Cr₂LaBO₆ [R32]; MACE-MPA-0 (machine-learned potential) (remark: not the ground state); volume of the unit cell (hexagonal axes, Z = 3) 333.1 Å³; volume per atom 11.10 Å³
Al₂Si₂S₃O₃ [P1]; HISS; volume of the unit cell (10 atoms) 141.7 Å³
Ta₂Ag₂Se₅ [P2₁/m]; r2SCAN+rVV10; volume of the unit cell (Z = 4) 816.5 Å³
Ga₃AsSb₂ [P3m1]; PET-OMAD-S (machine-learned potential); volume of the unit cell 159.3 Å³; number of atoms in the cell 6
Au₂Pd₇Y₃ [R-3m]; DFT (r2SCAN); volume of the unit cell (hexagonal axes) 670.3 Å³; number of atoms in the cell 36
CsKVF2Br4 [I-4m2]; SevenNet-0 (machine-learned potential); volume of the unit cell 575.9 Å³; number of formula units Z 2
Ge₇Si₅ [P3m1]; DFT-PBE; volume of the unit cell (12 atoms) 267.0 Å³
CoFeRu₄Sc₆ [P4/mmm]; DFT (r2SCAN) (remark: doubtful); volume of the unit cell 196.3 Å³; number of atoms in the cell 12